First-principles data

Crystal & Space group & experimental value & Functional & Remark & Result \\
\hline
trigonal HfMo2O8 & P-3m1 & - & HSE06 & - & calculated smallest direct band-gap energy E_g,dir 4.87 eV; calculated energy gap including spin-orbit interaction 4.73 eV; calculated SOC-corrected minimum direct gap 4.79 eV \\
SmCrO4Cl & C2/m & - & HSE06 & 4f levels left out & calculated smallest direct band-gap energy E_g,dir 2.94 eV; calculated energy gap including spin-orbit interaction 2.59 eV \\
monoclinic LaSnBr5 & P2_1/m & - & r2SCAN+rVV10 & - & calculated smallest direct band-gap energy E_g,dir 2.92 eV; calculated energy gap including spin-orbit interaction 2.71 eV \\
rhombohedral AuInO2 & R-3m & - & HSE06 & - & calculated smallest direct band-gap energy E_g,dir 2.47 eV; calculated energy gap including spin-orbit interaction 0.95 eV; calculated SOC-corrected minimum direct gap 2.27 eV \\
rhombohedral Sr4SnO6 & R-3c & - & HSE06 & - & calculated smallest direct band-gap energy E_g,dir 4.72 eV; calculated energy gap including spin-orbit interaction 4.69 eV; calculated SOC-corrected minimum direct gap 4.72 eV \\
tetragonal Ba3Sn2O7 & I4/mmm & - & r2SCANh & - & calculated smallest direct band-gap energy E_g,dir 3.88 eV; D_calc 6.87 g/cm³; energy above the convex hull of competing phases -1 meV per atom \\
Cs4TlPu3O12 & C2/m & - & r²SCAN & - & calculated smallest direct band-gap energy E_g,dir 0.73 eV; calculated energy gap including spin-orbit interaction 0.57 eV \\
RaSrTi2O6 & I4mm & - & HSE06 & - & calculated smallest direct band-gap energy E_g,dir 3.36 eV \\
rhombohedral HgCdTeSe & R3m & - & HSE06+D3 & - & calculated smallest direct band-gap energy E_g,dir 0.17 eV; calculated energy gap including spin-orbit interaction 0.00 eV; D_calc 7.03 g/cm³; energy above the convex hull of competing phases 71 meV per atom \\
orthorhombic NaCoPtO4 & Imma & - & HSE06 & - & calculated smallest direct band-gap energy E_g,dir 3.65 eV \\
orthorhombic La4FeSb2S10 & Pbcm & La4FeSb2S10 (phase not stated): optical gap 1.0 eV & HSE06 & - & calculated smallest direct band-gap energy E_g,dir 2.03 eV; calculated energy gap including spin-orbit interaction 2.03 eV \\
rhombohedral Sr2LaSbO6 & R-3 & - & HSE06 & - & calculated smallest direct band-gap energy E_g,dir 5.88 eV; calculated energy gap including spin-orbit interaction 5.55 eV; calculated SOC-corrected minimum direct gap 5.89 eV \\